{"formula": "tetragonal Al3TaZr4", "sg": "#140", "xc": "r²SCAN", "formation enthalpy [eV/atom]": -0.41}
{"formula": "cubic CMg2OSc6", "sg": "#225", "xc": "r²SCAN", "formation enthalpy [eV/atom]": -0.89}